K3InAs2 [Ibam] by r2SCAN+rVV10 => net magnetic moment 0.00 μB/formula unit
ScGa3O6 [C2/m, no. 12] by r2SCAN => net magnetic moment 0.00 μB/formula unit
Cr3RhN [P-4m2, no. 115] by PBEsol => net magnetic moment 0.16 μB/formula unit
RbCa2Au4 [Immm, no. 71] by r2SCAN => net magnetic moment 0.00 μB/formula unit
Sc10Tl3Sb3 [P-62m, no. 189] by r2SCAN+rVV10 (remark: the magnetic order is undecided) => net magnetic moment 1.32 μB/formula unit
MgFeRhIr [F-43m, no. 216] by r2SCAN => net magnetic moment 4.23 μB/formula unit
La3Mn2O7 [I4/mmm, no. 139] by r2SCAN (remark: another spin order may be lower) => net magnetic moment 8.90 μB/formula unit
Ni4Pt4Cu [I4/mmm, no. 139] by LDA => net magnetic moment 3.10 μB/formula unit
NaCrTiO4 [Pmmn, no. 59] by r2SCAN => net magnetic moment 0.00 μB/formula unit
SrFeBO4 [Ccc2, no. 37] by r2SCAN => net magnetic moment 0.00 μB/formula unit
lacunar spinel GaV4Se8 [F-43m] by r2SCAN => net magnetic moment 5.00 μB/formula unit
MnNi5AlGa [Fmm2, no. 42] by PBEsol (remark: another spin order may be lower) => net magnetic moment 4.01 μB/formula unit
BaPtAl4Si2 [P4/mmm, no. 123] by PBE => net magnetic moment 0.00 μB/formula unit
NaBaAs [P-62m, no. 189] by r2SCAN => net magnetic moment 0.00 μB/formula unit
Cu3Au-type Pt3Ni by optB88-vdW (remark: doubtful; other calculations of this phase find no net moment) => net magnetic moment 1.25 μB/formula unit
CrMoSi4C6 [P3m1] by BLYP (remark: another spin order may be lower) => net magnetic moment 2.00 μB/formula unit
Rb2PtO [P4/mmm] by HSE06 => net magnetic moment 0.00 μB/formula unit
TiMnCo4Pb2 [P4/nmm] by v2-sregTM (remark: another spin order may be lower) => net magnetic moment 7.04 μB/formula unit
Fe3Zn5 [Cmmm] by r2SCAN => net magnetic moment 7.3 μB/formula unit
MgCd2BeS4 [I-4] by HSE06 => net magnetic moment 0.00 μB/formula unit
NaMnIO6 [P312, no. 149] by r2SCAN+U (remark: the magnetic order is undecided) => net magnetic moment 3.00 μB/formula unit
Cs4KLiFe2F12 [R-3m, no. 166] by r2SCAN+U => net magnetic moment 0.00 μB/formula unit
B2 NiMn by LAK => net magnetic moment 4.92 μB/formula unit
RbZnBr3 [P2_1, no. 4] by r2SCAN => net magnetic moment 0.00 μB/formula unit